Calculated properties

With r2SCANh, we obtain for WSrON2 (space group Pna21) a cell volume (Z = 4) of 260.6 Å³.